Simulation summary

At the DFT-r2SCAN level, Co2PdGa2 (space group Immm, orthorhombic) shows a net magnetization of 0.64 μB per atom.
At the r2SCAN+U+rVV10 level, CsCo2Cl7 (space group P21/m) shows a net magnetization of 0.00 μB per atom.
At the DFT-r2SCAN level, KNaBa4C12H7 (space group P3m1, trigonal) shows a net magnetization of 0.00 μB per atom.
At the r2SCAN+rVV10 level, Cs2CuAmBr6 (space group Fm-3m, cubic) shows a net magnetization of 0.60 μB per atom.
According to DFT-r2SCAN, Fe5Al6 (space group Immm, orthorhombic) has a net magnetization of 0.00 μB per atom.
At the DFT-r2SCAN level, Pu3Pb (space group Pm-3m, cubic) shows a net magnetization of 4.54 μB per atom.
At the r2SCAN+U level, 12R-Ba4CeMn3O12 shows a net magnetization of 0.00 μB per atom.
According to DFT-PBEsol, bcc Fe has a net magnetization of 2.14 μB per atom. Experiment gives it a saturation moment per atom of 2.2 μB (bcc).
At the DFT-r2SCAN level, GeNb2O5 (space group P-1) (remark: the magnetic order is undecided) shows a net magnetization of 0.01 μB per atom.
According to r2SCAN+rVV10, PuIn2Bi (space group P4/mmm, tetragonal) has a net magnetization of 0.00 μB per atom.
At the rev-vdW-DF2 level, Na2N (space group P4/nmm, tetragonal) shows a net magnetization of 0.00 μB per atom.
At the r2SCAN+U level, Zn2FeScO5 (space group P3m1) shows a net magnetization of 0.00 μB per atom.
At the r2SCAN+rVV10 level, SrHf3S6 (space group C2/m, monoclinic) shows a net magnetization of 0.00 μB per atom.
According to DFT-r2SCAN, Sr3Ga4 (space group Immm, orthorhombic) has a net magnetization of 0.00 μB per atom.
At the DFT-r2SCAN level, Sr2ZnI6 (space group P-31m) shows a net magnetization of 0.00 μB per atom.
At the DFT-r2SCAN level, Sc2MoMn5B2 (space group P4/mbm) shows a net magnetization of 1.01 μB per atom.
According to r2SCAN+U+rVV10, NaPbVCl6 (space group P312, trigonal) has a net magnetization of 0.00 μB per atom.
According to r2SCAN+rVV10, NbNiCo4 (space group F-43m, cubic) has a net magnetization of 1.04 μB per atom.
At the DFT-PBEsol level, Co7In (space group Fm-3m, cubic) shows a net magnetization of 1.30 μB per atom.
At the DFT-r2SCAN level, BaCu2V2O8 (space group P-1) shows a net magnetization of 0.00 μB per atom.
According to DFT-r2SCAN, Fe2Co3Pt4 (space group C2/m) has a net magnetization of 1.53 μB per atom.
According to DFT-r2SCAN, FeCo5Al2 (space group I4/mmm, tetragonal) has a net magnetization of 1.34 μB per atom.
According to r2SCANh, Zn10Ti19O48 (space group P1) has a net magnetization of 0.00 μB per atom.
According to DFT-HSE06, PbSc2RuO6 (space group R3, rhombohedral) (+2% biaxial strain in the (0001) plane) has a net magnetization of 0.20 μB per atom.